DFT results

Formula, Space group, Method, Result
Ba2AuO2I, I4/mmm, r2SCAN+rVV10, conventional cell volume (12 atoms) 294.4 Å³
MnNi3, Pmmm, DFT (r2SCAN), conventional cell volume (4 atoms) 45.12 Å³; volume per atom 11.28 Å³
cubic perovskite PbZrO3, -, DFT (PBEsol), conventional cell volume 70.99 Å³; number of formula units Z 1
CuF2, No. 14, DFT (r2SCAN), conventional cell volume 138.8 Å³; number of atoms in the cell 12; volume per atom 11.57 Å³
V3C2, No. 127, PET-MAD-S 1.6 (machine-learned potential), conventional cell volume (10 atoms) 91.44 Å³
Rb2SnH5F, I4mm, SevenNet-0 (machine-learned potential), conventional cell volume 325.6 Å³; number of formula units Z 2
GeSnS2, No. 12, PET-OMat-S (machine-learned potential), conventional cell volume (16 atoms) 364.5 Å³
SrScAlTiO6, No. 14, DFT (r2SCAN), conventional cell volume 521.6 Å³; number of atoms in the cell 40